Simulation summary

Task: estimate the r²SCAN+rVV10 result for trigonal CeSnCl6 in P-31c.
Answer: unit cell volume 464.2 Å³ and number of formula units Z 2

Task: estimate the DFT-LDA result for tetragonal TiNbMoZn in P4mm.
Answer: unit cell volume (4 atoms) 60.88 Å³ and volume per atom 15.22 Å³

Q: What does r²SCAN+rVV10 give for 2H-MoTe2 in P63/mmc?
A: The unit cell volume (Z = 2) is 154.1 Å³.

Q: What does r²SCAN+rVV10 give for Ru3Ni in Imm2?
A: The unit cell volume is 102.0 Å³ and the number of formula units Z is 2.

Task: estimate the DFT (PBE) result for CsCl-type nickel monoaluminide.
Answer: unit cell volume (Z = 1) 24.20 Å³

Q: What does PET-MAD-S 1.6 (machine-learned potential) give for Al7P5Sb2 in R3m?
A: The unit cell volume (hexagonal axes, 42 atoms) is 959.6 Å³ and the volume per atom is 22.85 Å³.

Q: What does HSE06 hybrid DFT give for tetragonal CuZn2AlSe4 in I-42m?
A: The unit cell volume is 360.6 Å³ and the number of atoms in the cell is 16.

Task: estimate the HSE06 hybrid DFT result for hexagonal RbSc(SeO3)2 in P63mc.
Answer: unit cell volume (Z = 2) 346.6 Å³ and volume per atom 17.33 Å³

Q: What does r2SCAN meta-GGA give for orthorhombic Pd3Pt2Sb in Cmmm?
A: The unit cell volume (12 atoms) is 189.8 Å³.

Task: estimate the r2SCAN meta-GGA result for monoclinic Sr2YAgSe4 in P2/m.
Answer: unit cell volume (Z = 1) 218.6 Å³

Task: estimate the r2SCAN meta-GGA result for rhombohedral Sr3B2S6 in R-3c.
Answer: unit cell volume (hexagonal axes) 1562 Å³ and number of atoms in the cell 66

Q: What does DFT (PBEsol) give for monoclinic VMo2NbO8 in P2/m?
A: The unit cell volume is 128.6 Å³, the number of atoms in the cell is 12 and the volume per atom is 10.72 Å³.

Q: What does r²SCAN+rVV10 give for triclinic PbMn2O3(CO3) in P-1?
A: The unit cell volume is 225.4 Å³, the number of formula units Z is 2 and the volume per atom is 11.27 Å³.

Q: What does rev-vdW-DF2 give for monoclinic Rb6PdGe2S8 in C2/m?
A: The unit cell volume is 1022 Å³ and the number of formula units Z is 2.

Task: estimate the r2SCAN meta-GGA result for MoV in Pm-3m.
Answer: unit cell volume 28.57 Å³, number of formula units Z 1 and volume per atom 14.28 Å³

Q: What does DFT (PBEsol) give for trigonal NbTiN2 in P3m1?
A: The unit cell volume is 49.30 Å³ and the number of atoms in the cell is 4.